[PBEsol+DMFT] Mo₂IrSi₃ (P4/mmm), +1% (110) biaxial strain: maximum long-time d-shell magnetic moment in the paramagnetic phase = 0.168 μB, max. instantaneous d moment = 1.731 μB, mass enhancement m*/m = 1.107
[r2SCAN+rVV10] AlTaS₄ (P2/m): hole mass 2° off the a-axis = 0.22 m0, effective hole mass parallel to b = 1.4 m0, m_h at 2° to the (001) plane normal = 1.5 m0
[r2SCAN] RbLiZnSe₂ (I-4m2): ρ_calc = 4.299 g/cm³, nearest-neighbor distance averaged over all atoms = 2.738 angstrom, lattice parameter a = 4.149 angstrom, lattice constant c = 14.17 angstrom, mean distance between the selenium site and the 4 closest atoms = 2.519 angstrom
[r2SCAN] UPdGa (10-10) surface (P-62m), Ga termination above Pd and, on the other side, UPdGa termination above Ga: mean surface excess energy per unit area = 1.35 J/m^2, directionally averaged mean tensile surface stress f = 0.7 N/m
[r2SCAN] Dy3Os (Pnma): enthalpy of formation = -0.30 eV/atom
[r2SCAN] KF (Fm-3m): electron effective mass = 0.55 m0
[r2SCAN] Ba₂Pt₆ZnB (R-3m): shear modulus of elasticity = 16.9 GPa, Young modulus = 47.6 GPa, Poisson coefficient = 0.41, ρ_calc = 13 g/cm³, bulk modulus B = 63.3 GPa, universal anisotropy = 15
[r2SCAN] RuI₂Cl₂ (Cmmm): Curie temperature = 115 K, molecular-field ordering temperature = 485 K, Curie–Weiss temperature = 485 K, energy width of the spin-wave spectrum = 645 meV
[r2SCAN with spin–orbit coupling] Sr₂InGaS₅ (Cmc2₁), hole transport: S (300 K, doping 1e+18 cm⁻³) = 599 μV/K, S (300 K, doping 1e+19 cm⁻³) = 403 μV/K, S (300 K, doping 1e+20 cm⁻³) = 220 μV/K, S (300 K, doping 1e+21 cm⁻³) = 89 μV/K
[r2SCAN] Ni₄Sn₃Sb (010) surface (Pmm2), a half-occupied layer of SnSb termination above 2 Ni: average surface stress (f_xx + f_yy)/2 (positive in tension) = 0.4 N/m
[r2SCAN] RbCoH₃ (P6₃/mmc): electric field gradient (EFG) V_zz at hydrogen nuclei = -0.58 ×10²¹ V/m², η of the EFG at H = 0.35, magnitude of the H quadrupole coupling constant = 0.040 MHz, frequency of the uppermost H NQR line = 0.034 MHz
[r2SCAN] BaMg₂ZnGe (I4mm): enthalpy of formation = -0.39 eV/atom
[MACE-MPA-0 (machine-learned potential)] In₂GeTe (I-42d): enthalpy of formation = -0.14 eV/atom
[r2SCAN] TiTa₅ (P2₁/m): abs. cross section per particle volume (small sphere in water, 400–700 nm) = 20 μm²/μm³, abs. cross section per particle volume (small sphere in water, 700–1350 nm) = 3.3 μm²/μm³
[LAK] ScInS2 (R-3m): computed lowest direct band-gap energy E_dir = 1.835 eV
[r2SCAN] Sm2ReO5 (P4/n), at 600 K: lattice thermal conductivity along the a axis = 2.2 W m-1 K-1, κ_lat (b axis) = 2.2 W m-1 K-1, κ_ph ∥ c = 2.4 W m-1 K-1
[r2SCAN] Sc2Ti (I4/mmm), no spin: ρ_calc = 3.43 g/cm³, cohesive energy = 4.11 eV/atom, electronic DOS g(E_F) = 1.606 per eV per atom
[r2SCAN] TlAlF4 (C2/c): electric field gradient (EFG) V_zz at thallium nuclei = -4.63 ×10²¹ V/m², η of the EFG at Tl = 0.22, electric field gradient (EFG) V_zz at aluminum nuclei = -2.37 ×10²¹ V/m², η of the EFG at Al = 0.06, magnitude of the Al quadrupole coupling constant = 8.39 MHz, frequency of the uppermost Al NQR line = 2.52 MHz
[r2SCAN] CaIrZn (Imma): (ρλ)_max (worst transport axis) = 17.5 ×10⁻¹⁶ Ω m²
[HSE06 with spin–orbit coupling] Ba₃Si₆O₉N₄ (P3), hole transport (remark: The holes are so heavy that they may hop rather than move in bands, which the calculation assumes): S (900 K, doping 1e+18 cm⁻³) = 796 μV/K, S (900 K, doping 1e+19 cm⁻³) = 597 μV/K, S (900 K, doping 1e+20 cm⁻³) = 398 μV/K, S (900 K, doping 1e+21 cm⁻³) = 194 μV/K
[r2SCAN] Zr₈C₄O (P-4m2): α_V/3 at 300 K = 6.3 10⁻⁶/K, mean CLTE, 300 K to 1000 K = 7.2 10⁻⁶/K, mean linear CTE at 300 K (full QHA) = 6.5 10⁻⁶/K, Gruneisen constant at 300 K = 1.40, thermal pressure coefficient γ_V at 300 K = 3.1 MPa/K, relative volume increase due to zero-point motion = 0.48 % of volume
[r2SCAN] YAg₈Al₄ (I4/mmm): abs. cross section per particle volume (small sphere in water, 400–700 nm) = 19 μm²/μm³, abs. cross section per particle volume (small sphere in water, 700–1350 nm) = 4.1 μm²/μm³
[r2SCAN] Ba₂LaTaO₆ (010) surface (P2₁/c), O termination above O and Ba₂LaTaO₂, from the bulk band edges: conduction band minimum below the vacuum level = 1.60 eV
[r2SCAN+U+rVV10 shifted to the HSE06 gap] CoHfF6 (C2/m): direct optical absorption onset E_onset at 1 μm⁻¹ = 7.01 eV, computed blueshift of the absorption onset from the bandgap = 1.80 eV, direct optical absorption onset E_onset at 10 μm⁻¹ = 7.36 eV, direct absorption coefficient at 589 nm = 0.00 per μm, photovoltaic efficiency limit of a 0.5 μm film from direct optical transitions = 0.0 %